Calculated properties

(0001) hexagonal Pd$_{3}$In surface (P6$_{3}$/mmc), 6.8 Å film | hybrid DFT (HSE06) (remark: doubtful) | near-Fermi-level density of states (DOS, window half-width ≈ 0.2 eV) 0.302 states/eV per atom
tetragonal SrInBi$_{2}$ (P4/mmm) | r²SCAN+rVV10 | bulk elastic modulus 42 GPa